We ran r2SCAN with HSE06 band edges on a Sb_Ge center in chalcopyrite zinc germanium diphosphide (in the growth that favours it most) and found that its formation energy (EF = Eg/2) is 1.30 eV.

When AgGaTe2 (110) on CuAlTe2 (110) is calculated with r2SCAN+rVV10 with HSE06 band edges (remark: not checked against measurements), the valence-band offset (AgGaTe2 minus CuAlTe2) is 0.14 eV and the conduction-band offset (AgGaTe2 minus CuAlTe2) is -0.91 eV.

When Ti3WO [Pm-3m, cubic] is calculated with r2SCAN, the mass of Mg taken up in step 1 relative to initial sample mass is 0.6 %.

We ran r2SCAN on the (10-1) surface of Ni4GeSi3 [Pm] (ending in half a plane of Si over Si and Ni) and found that its work function Φ is 4.86 eV.

When Ta2Co12P7 [P-6, hexagonal] is calculated with r2SCAN, the intraband plasma frequency is 1.05 eV, the root-mean-square Fermi velocity is 1.10 ×10⁵ m/s, the ρ0λ product is 59.1 ×10⁻¹⁶ Ω m², the lowest plasma frequency ωp is 1.02 eV, the maximum plasma frequency is 1.11 eV and the product of resistivity and electron mean free path along the most favourable axis is 45.3 ×10⁻¹⁶ Ω m².

We ran HSE06 on the (10-10) facet of YNi4Ga2Al [R-3m, rhombohedral] (3.5 Å film) (remark: doubtful) and found that its work function Φ is 3.48 eV.

We ran r2SCAN+U on AcBiCr2O6 [R3, rhombohedral] and found that its actinium 6d occupation number per atom is 1.1, its band center ε_6d − E_VBM of occupied Ac states is -3.70 eV, its actinium 5f occupation number per atom is 0.4, its band center ε_5f − E_VBM of occupied Ac states is -3.39 eV, its oxygen 2p occupation number per atom is 4.9 and its band center ε_2p − E_VBM of occupied O states is -3.17 eV.

We ran r2SCAN + SOC on BiCuSe2 [Pnma, orthorhombic] (remark: The undoped crystal's own electrons and holes change the coefficient by 10 μV/K or more up to 10¹⁹ per cm³ at 600 K and up to 10²⁰ at 900 K, and the second set's often at heavier doping and lower temperature too. Those values, of which some even have their sign reversed, hang on the gap, and on giving electrons and holes the same relaxation time. r2SCAN usually makes a gap too narrow) and found that its undoped Seebeck coefficient at 300 K in the density-of-states scattering model is -543 uV/K, its undoped Seebeck coefficient at 600 K in the density-of-states scattering model is -225 uV/K and its undoped Seebeck coefficient at 900 K in the density-of-states scattering model is -133 uV/K.

When C6H16CoN10O8 [P-1, triclinic] is calculated with r2SCAN+rVV10, the nitrogen 2p occupation number per atom is 3.0, the band center ε_2p − E_VBM of occupied N states is -5.46 eV, the hydrogen 1s occupation number per atom is 0.4 and the band center ε_1s − E_VBM of occupied H states is -8.14 eV.

We ran r2SCAN on ErCo3Ga2 [P6/mmm] and found that its electric field gradient (EFG) Vzz at gallium nuclei is -10.0 ×10²¹ V/m², its asymmetry parameter of the electric field gradient at Ga is 0.83, its absolute value of the nuclear quadrupole coupling constant of gallium is 41.4 MHz and its highest Ga NQR frequency is 22.9 MHz.

We ran r2SCAN on MgAg4Sb [C2/m, monoclinic] and found that its formation energy per atom is -0.02 eV per atom.

When WSi2 (001) on CoSi (100) is calculated with r2SCAN+rVV10, the ideal work of separation (W_sep) is 4.18 J/m², the closest atomic contact across the interface is 2.15 Å and the work function of WSi2 minus that of CoSi is 0.143 eV.